Computed values

r²SCAN+rVV10 run on Cs2NaInBi2 (space group Ibam) finished: occupied Bi 6s band centre relative to the VBM = -10.12 eV, electron occupation of the 6p subshell per bismuth atom = 4.1, occupied Bi 6p band centre relative to the VBM = -1.28 eV
r²SCAN run on Ra2GdAg5S6 (space group C2/m) finished: occupied S 3p band centre relative to the VBM = -2.58 eV
r²SCAN+rVV10 run on Li2Sr2UTe5 (space group C2/m) finished: occupied Te 5p band centre relative to the VBM = -2.09 eV
r²SCAN+rVV10 run on K4La3ScTe8 (space group R-3m) finished: occupied Sc 3d band centre relative to the VBM = -1.55 eV, electron occupation of the 5s subshell per tellurium atom = 1.8, occupied Te 5s band centre relative to the VBM = -9.80 eV, electron occupation of the 5p subshell per tellurium atom = 4.8, occupied Te 5p band centre relative to the VBM = -1.40 eV
r²SCAN+rVV10 run on CdInI3 (space group C2/m) finished: occupied I 5p band centre relative to the VBM = -1.97 eV
r²SCAN run on CuIn2S3Cl (space group R-3m) finished: occupied S 3p band centre relative to the VBM = -3.06 eV, electron occupation of the 3p subshell per chlorine atom = 5.4, occupied Cl 3p band centre relative to the VBM = -3.99 eV
r²SCAN+rVV10 run on Cs2TlBaBr6 (space group P21/c) finished: occupied Ba 5p band centre relative to the VBM = -12.16 eV, electron occupation of the 4p subshell per bromine atom = 5.6, occupied Br 4p band centre relative to the VBM = -1.98 eV
r²SCAN+rVV10 run on Cs2KAcCl6 (space group P21/c) finished: occupied Ac 5f band centre relative to the VBM = -0.55 eV, electron occupation of the 3p subshell per chlorine atom = 5.6, occupied Cl 3p band centre relative to the VBM = -0.52 eV
r²SCAN+rVV10 run on Cs3BiSe3 (space group P213) finished: occupied Se 4p band centre relative to the VBM = -0.79 eV
r²SCAN+rVV10 run on Cs2KAmCl6 (space group Fm-3m) finished: occupied Am 5f band centre relative to the VBM = -0.63 eV, electron occupation of the 3p subshell per chlorine atom = 5.6, occupied Cl 3p band centre relative to the VBM = -2.63 eV
r²SCAN+rVV10 run on Cs3Sn2I2Cl5 (space group I4/mmm) finished: occupied I 5p band centre relative to the VBM = -2.30 eV, electron occupation of the 3p subshell per chlorine atom = 5.6, occupied Cl 3p band centre relative to the VBM = -3.93 eV
r²SCAN+rVV10 run on Cs2LiAsS4 (space group Fddd) finished: occupied S 3p band centre relative to the VBM = -1.50 eV
r²SCAN+rVV10 run on chalcopyrite AgGaTe2 finished: occupied Te 5s band centre relative to the VBM = -11.46 eV, electron occupation of the 5p subshell per tellurium atom = 4.4, occupied Te 5p band centre relative to the VBM = -2.83 eV
r²SCAN+U+rVV10 run on LiPbCu2Cl6 (space group C2) finished: occupied Cl 3p band centre relative to the VBM = -2.80 eV
r²SCAN+rVV10 run on Sr2AgUS5 (space group Cmc21) finished: occupied S 3p band centre relative to the VBM = -2.50 eV
r²SCAN+rVV10 run on Rb2NbBr5Cl (space group I4mm) finished: occupied Cl 3p band centre relative to the VBM = -4.00 eV